{"formula": "Nd₂BiN", "sg": "P4/nmm, No. 129", "xc": "r2SCAN + spin-orbit coupling", "remark": "The undoped crystal's own electrons and holes change the coefficient by 10 μV/K or more up to 10²⁰ per cm³ at 300 K, up to 10²¹ at 600 K and up to 10²¹ at 900 K, and the second set's often at heavier doping and lower temperature too. Those values, of which some even have their sign reversed, hang on the overlap, and on giving electrons and holes the same relaxation time. r2SCAN can close a real gap. In the DFT code and without spin-orbit coupling, HSE06 gives these bands no gap", "undoped Seebeck coefficient at 300 K [μV/K]": 10, "undoped Seebeck coefficient at 600 K [μV/K]": 3, "undoped Seebeck coefficient at 900 K [μV/K]": -5}
{"formula": "Ba₂PdPtIn₄", "sg": "Amm2, No. 38", "case": "(010) face, Ba₂PdPtIn₄-terminated, with Ba₂PdPtIn₄ beneath", "xc": "r²SCAN", "perpendicular relaxation of the outermost barium atoms away from the slab's central plane [Å]": -0.08, "perpendicular relaxation of the outermost palladium atoms away from the slab's central plane [Å]": -0.21, "perpendicular relaxation of the outermost indium atoms away from the slab's central plane [Å]": 0.05, "perpendicular relaxation of the outermost platinum atoms away from the slab's central plane [Å]": -0.25}
{"formula": "BaAu₂SiSe₃S", "sg": "P1, No. 1", "xc": "r2SCAN+rVV10", "bulk modulus [GPa]": 35}
{"formula": "Cd₂HgSe₂Te", "sg": "Cm, No. 8", "case": "Sb atom occupying a Se lattice site (next to 2 Cd and 2 Hg), 1/12 substitution", "xc": "HSE", "computed widest gap in the density of states around EF [eV]": 0.576, "computed ε(lowest unoccupied) − ε(highest occupied) [eV]": 0.000}
{"formula": "CaYCo₄P₄", "sg": "P4/mmm, No. 123", "xc": "r²SCAN", "μ_0M_s [T]": 0.26, "spin polarisation P(EF) [%]": 8}
{"formula": "Al₄NAs₂P", "sg": "I-4, No. 82", "xc": "DFT-LDA", "lowest ω_opt(Γ) (< 0 if imaginary) [cm-1]": 120.9}
{"formula": "Fe₃Si", "sg": "Fm-3m, No. 225", "case": "-1.2% [001] uniaxial strain", "xc": "GGA-PBEsol", "mass density [g/cm3]": 7.713, "average nearest-neighbor distance [Å]": 2.392, "min. Fe–1NN distance [Å]": 2.392, "largest Fe–ligand distance in the first coordination shell [Å]": 2.392, "average Poisson strain [%]": 0.448, "observed": "unstrained Fe3Si (Fm-3m): density = 7.181 g/cm³ (X-ray)"}
{"formula": "Cs2CrPu2Se6", "sg": "C2/m", "xc": "r2SCAN+rVV10", "Cr NQCC (absolute value) [MHz]": 3.53, "highest-frequency Cr NQR line [MHz]": 2.01}